* SnBiKS3 [P2_1/m]: r2SCAN+rVV10 shifted to the HSE06 gap zero-frequency electronic refractive index 2.76, high-frequency dielectric constant ε_∞ 7.64, RI at 589 nm 3.17, optical birefringence (λ → ∞) 0.120, birefringence (λ = 589 nm) 0.136, photon energy hν at the 1 per micron onset of direct absorption 2.20 eV
* V5SiC2 [I4/mcm]: r²SCAN D(E_F) 0.39 per eV per atom
* In3Ag2Sr2 [C2/m]: r²SCAN 44 component of the elastic stiffness tensor in Voigt notation 32.8 GPa, 55 component of the elastic stiffness tensor in Voigt notation 14.0 GPa, 66 component of the elastic stiffness tensor in Voigt notation 17.4 GPa, 15 component of the elastic stiffness tensor in Voigt notation 5.3 GPa, 25 component of the elastic stiffness tensor in Voigt notation -0.5 GPa, 35 component of the elastic stiffness tensor in Voigt notation 8.4 GPa
* Co3MnNb2 [R-3m]: r²SCAN PDOS(E_F) of niobium 4d orbitals per eV per atom of Nb 1.02, PDOS(E_F) of manganese 3d orbitals per eV per atom of Mn 0.47, PDOS(E_F) of cobalt 3d orbitals per eV per atom of Co 0.86